Computed values

When Pmmn Cu3Al(100)/P-3m1 TiTe2(0001) is calculated with r2SCAN+rVV10, the work of separation per unit area is 0.754 J m-2, the minimum atom–atom distance between film and substrate is 2.56 Å and the contact potential difference (CPD) is -0.0757 eV.
When Cm AlGa3N4(010) [wurtzite (11-20)]/Pm-3m Sr3BiN(100) is calculated with r2SCAN+rVV10, the work of separation per unit area is 1.46 J m-2, the minimum atom–atom distance between film and substrate is 1.86 Å and the interface dipole Δ is 1.84 eV.
We ran r2SCAN+rVV10 on P41212 SiO2(101)/P63/mmc MoSe2(0001) and found that its work of separation per unit area is 0.34 J m-2, its minimum atom–atom distance between film and substrate is 2.60 Å and its interface dipole Δ is 1.95 eV.
When Im-3m W(111) on I4/mmm Ba4Sb2O(001) is calculated with r2SCAN+rVV10 (remark: this method failed a lab check: work of separation), the work of separation per unit area is 1.40 J m-2.
When P3112 V6C5(0001)/Pbcn V2C(010) is calculated with r2SCAN+rVV10, the work of separation per unit area is 5.45 J m-2, the minimum atom–atom distance between film and substrate is 1.87 Å and the contact potential difference (CPD) is 1.83 eV.
We ran r2SCAN+rVV10 on P63mc GaN(10-10)/Pnnm RuAs2(010) and found that its work of separation per unit area is 1.67 J m-2, its minimum atom–atom distance between film and substrate is 1.85 Å and its interface dipole Δ is -0.0715 eV.
We ran r2SCAN+rVV10 on P63/mmc Ru(0001)/Cmme Pb2OClF(001) (remark: this method failed a lab check: work of separation) and found that its work of separation per unit area is 0.991 J m-2.
We ran r2SCAN+rVV10 on P4/nmm SnO(001) on Fm-3m CdO(100) and found that its work of separation per unit area is 0.48 J m-2, its minimum atom–atom distance between film and substrate is 3.20 Å and its interface dipole Δ is -0.44 eV.
When R-3m RbDyS2(10-14)/I-42m Cu2HgSiTe4(110) is calculated with r2SCAN+rVV10, the work of separation per unit area is 0.47 J m-2, the minimum atom–atom distance between film and substrate is 2.21 Å and the interface dipole Δ is -1.39 eV.
When Pm-3m HoTl(110)/Fm-3m MnO(100) is calculated with r2SCAN+rVV10 (remark: this method failed a lab check: work of separation), the work of separation per unit area is 1.52 J m-2.
When Pm-3m KMgF3(100)/P-4m2 InGaAs2(100) [zincblende (110)] is calculated with r2SCAN+rVV10, the work of separation per unit area is 0.376 J m-2, the minimum atom–atom distance between film and substrate is 2.42 Å and the interface dipole Δ is -0.265 eV.
When P42/mnm ZnF2(100)/P42/mnm MgSb2O6(001), fit 2 is calculated with r2SCAN+rVV10, the work of separation per unit area is 1.74 J m-2, the minimum atom–atom distance between film and substrate is 1.90 Å and the interface dipole Δ is 0.752 eV.